First-principles data

* HfSn$_3$O$_8$ (space group P$\bar{4}$m2, tetragonal): vdW-DF-cx volume of the unit cell 139.5 Å³, number of atoms in the cell 12
* MgPd5Zn2 (space group I4/mmm): r²SCAN volume of the unit cell (16 atoms) 233.3 Å³
* TaCu (space group P4/mmm): HSE06 volume of the unit cell (2 atoms) 29.97 Å³
* BaY3Al8 (space group P3m1): OFR2 volume of the unit cell (Z = 1) 251.8 Å³
* SnGe$_7$Si$_4$ (space group P3m1, trigonal): BLYP volume of the unit cell (Z = 1) 301.9 Å³, volume per atom 25.16 Å³
* InSn$_3$Te$_4$ (space group P4/mmm, tetragonal): r2SCAN+rVV10 volume of the unit cell (Z = 1) 249.8 Å³, volume per atom 31.22 Å³
* Ca2IrCuN2 (space group Pmmm): PET-OMat-S (machine-learned potential) volume of the unit cell 97.58 Å³, number of formula units Z 1
* BaZn$_2$BiP (space group F222, orthorhombic): PBEsol volume of the unit cell (Z = 4) 471.2 Å³
* ZnBeSe$_2$ (space group I$\bar{4}$2d, tetragonal): SG4 volume of the unit cell 309.6 Å³, number of formula units Z 4
* RbLiBeBr$_4$ (space group P2$_1$/m, monoclinic): r2SCAN+rVV10 volume of the unit cell 378.1 Å³, number of atoms in the cell 14
* ZrSSe (space group Cm): PBEsol volume of the unit cell (Z = 8) 573.5 Å³
* pyrite iridium(IV) selenide: LDA volume of the unit cell (12 atoms) 220.2 Å³
* In$_2$Au$_2$O$_3$Se$_3$ (space group C2, monoclinic): PBE volume of the unit cell (Z = 2) 397.5 Å³
* Zr$_2$Se$_3$ (space group R$\bar{3}$, rhombohedral): r²SCAN (remark: doubtful) volume of the unit cell (hexagonal axes, Z = 6) 711.9 Å³
* CaAu$_2$Ge$_2$ (space group I4/mmm, tetragonal): PET-OMat-S (machine-learned potential) volume of the unit cell (Z = 2) 212.2 Å³
* ScZr$_3$C$_3$Br$_2$ (space group P2/m, monoclinic): r²SCAN volume of the unit cell (Z = 4) 614.9 Å³
* bcc elemental bismuth: AM05 volume of the unit cell (2 atoms) 60.06 Å³, volume per atom 30.03 Å³
* Sr$_3$MgAg$_2$ (space group P4/mmm, tetragonal): PBEsol volume of the unit cell (Z = 1) 183.2 Å³
* NaSnH (space group P2$_1$/m, monoclinic): PBEsol volume of the unit cell (Z = 2) 125.4 Å³
* SiO$_2$ (silicon(IV) oxide) (space group Ibam, orthorhombic): LDA volume of the unit cell 451.2 Å³, number of atoms in the cell 36
* pyrochlore neodymium zirconium oxide: r²SCAN volume of the unit cell (Z = 8) 1228 Å³, volume per atom 13.96 Å³
* BaSrAgAs (space group F$\bar{4}$3m, cubic): PBEsol volume of the unit cell 463.1 Å³, number of atoms in the cell 16
* Ag2LaYS4 (space group I-4m2): PBEsol volume of the unit cell 354.4 Å³, number of atoms in the cell 16
* SrCa$_2$PbTe$_3$Se (space group Pm, monoclinic): PET-MAD-S 1.6 (machine-learned potential) volume of the unit cell 262.8 Å³, number of atoms in the cell 8
* KMgBi (space group P4/nmm, tetragonal): PBE+D3 volume of the unit cell (6 atoms) 201.0 Å³
* Li3Al2 (space group R-3m): MACE-MPA-0 (machine-learned potential) volume of the unit cell (hexagonal axes, 15 atoms) 238.8 Å³, volume per atom 15.92 Å³
* Ti$_6$PtGe$_2$ (space group P$\bar{6}$2m, hexagonal): PBEsol volume of the unit cell 144.2 Å³, number of formula units Z 1
* Pb$_3$ZrF$_{10}$ (space group Pmmm, orthorhombic): PET-MAD-S 1.6 (machine-learned potential) volume of the unit cell (Z = 1) 196.0 Å³, volume per atom 14.00 Å³
* ZnSb2TiS6 (space group R3): PBE volume of the unit cell (hexagonal axes, Z = 3) 668.8 Å³
* Cu$_3$SbTe$_4$ (space group Fmm2, orthorhombic): PBEsol volume of the unit cell 868.1 Å³, number of atoms in the cell 32
* Sr$_7$LaMnNb$_{15}$O$_{48}$ (space group P1, triclinic): r²SCAN volume of the unit cell 942.5 Å³, number of atoms in the cell 72
* Cu$_4$Au (space group I4/m, tetragonal): r²SCAN volume of the unit cell (10 atoms) 127.4 Å³, volume per atom 12.74 Å³